r2SCAN meta-GGA predicts that orthorhombic intermetallic Cr3Pd13 (Amm2) has a net magnetic moment of 0.00 μB/atom.